r2SCAN run on Pd₇InSi₂ (space group I4/mmm, tetragonal) finished: conventional cell volume = 310.8 Å³, number of atoms in the cell = 20
PBEsol run on mercury(II) selenide (space group Cmc2₁, orthorhombic) finished: conventional cell volume (Z = 4) = 230.9 Å³
rev-vdW-DF2 run on Ni3Sn-type LaAl3 (space group P63/mmc) finished: conventional cell volume = 177.2 Å³, number of atoms in the cell = 8, volume per atom = 22.15 Å³
r2SCAN run on Nb₃B₃C (space group Cmcm, orthorhombic) finished: conventional cell volume = 293.4 Å³, number of formula units Z = 4, volume per atom = 10.48 Å³
HSE06 run on Rb2Hg(TeO3)2 (space group C2/m) finished: conventional cell volume = 447.9 Å³, number of atoms in the cell = 22
r2SCAN run on Cd₃HgTe₄ (space group R3m, rhombohedral) finished: conventional cell volume (hexagonal axes) = 849.3 Å³, number of formula units Z = 3
SevenNet-l3i5 (machine-learned potential) run on Ti₂Cu₃ (space group P4/nmm, tetragonal) finished: conventional cell volume (Z = 2) = 138.2 Å³, volume per atom = 13.82 Å³
PET-OMAD-S (machine-learned potential) run on Cd₃MgSe₄ (space group I4̄2m, tetragonal) finished: conventional cell volume = 442.1 Å³, number of atoms in the cell = 16
r²SCAN+SOC run on CsCaIrH₆ (space group F4̄3m, cubic) finished: conventional cell volume (36 atoms) = 518.6 Å³
PET-OMAD-S (machine-learned potential) run on GaBSb2 (space group P3m1) finished: conventional cell volume = 90.85 Å³, number of atoms in the cell = 4
PET-OMat-S+D3(BJ) (machine-learned potential) run on RbLiZnS₂ (space group C2/c, monoclinic) finished: conventional cell volume (Z = 4) = 433.9 Å³, volume per atom = 21.70 Å³
PBEsol run on YScIn₂N₄ (space group R3m, rhombohedral) finished: conventional cell volume (hexagonal axes, 24 atoms) = 303.5 Å³